First-principles data

Within r²SCAN+rVV10 shifted to the HSE06 gap, Sr2TbPaS6 in P21/c (remark: 4f levels left out) is found to have a direct optical absorption onset E_onset at 1 μm⁻¹ of 3.33 eV, a calculated absorption onset relative to the band gap of 0.13 eV, a direct optical absorption onset E_onset at 10 μm⁻¹ of 3.47 eV, an α_direct at λ = 589 nm of 0.00 per μm and an ideal solar cell efficiency η (thickness L = 0.5 μm, direct absorption) of 2.2 %.
Within DFT-r2SCAN, AgLa2PtZn in #11 is found to have an interband ε_2 at 3 eV of 9.8 and an interband ε_2 at 5 eV of 7.0.
cubic LaP(100) covered by orthorhombic Cr3C2(001) was studied in r²SCAN+rVV10 (remark: this method failed a lab check: work of separation), where its work of separation equals 2.47 J m⁻².
Ba3Mg2O14Si4Sr in #8 was studied in DFT-r2SCAN, where its elastic tensor component C44 equals 42.9 GPa, its elastic tensor component C55 equals 45.2 GPa, its elastic tensor component C66 equals 41.9 GPa, its elastic tensor component C15 equals -0.3 GPa, its elastic tensor component C25 equals -1.2 GPa and its elastic tensor component C35 equals -1.9 GPa.
Ca2N5NpTc in #36 was studied in DFT-r2SCAN, where its splitting between the top valence band and the next same-spin band equals 0.00 eV.
Al2In2P3Sb in #160 ((11-20)-plane biaxial strain: +1%) was studied in DFT-PBEsol, where its lowest zone-center optical phonon frequency (negative if imaginary) equals 41.77 1/cm.
Ga5PtRu4 in #123 was studied in DFT-r2SCAN, where its orbital-resolved DOS at E_F for Ru 4d (eV⁻¹ per Ru atom) equals 1.24, its orbital-resolved DOS at E_F for Pt 5d (eV⁻¹ per Pt atom) equals 0.31, its orbital-resolved DOS at E_F for Ga 4s (eV⁻¹ per Ga atom) equals 0.029 and its orbital-resolved DOS at E_F for Ga 4p (eV⁻¹ per Ga atom) equals 0.13.
Ba4FeNbO8 in #14 was studied in r²SCAN+U, where its N_v at 300 K equals 7.1e+20 per cm³, its splitting between the top valence band and the next same-spin band equals 0.00 eV and its magnitude of the VBM offset between spin channels equals 0.01 eV.
GaN4ScY2 in #47 was studied in DFT-PBEsol, where its lowest zone-center optical phonon frequency (negative if imaginary) equals -220.1 1/cm.
Within DFT-r2SCAN, Ga3Nb7 in #12 is found to have a formation energy of -0.26 eV atom⁻¹.
Mo3TaTi2 in #35 was studied in DFT-r2SCAN, where its electron-phonon resistivity at 300 K equals 30.7 micro-ohm cm.
Within DFT-HSE06, a missing In atom (v_In) in In3Sc3Se8Zr in #166 is found to have a (0/-) CTL above the VBM of 0.00 eV and a (0/-) CTL below the CBM of 0.29 eV.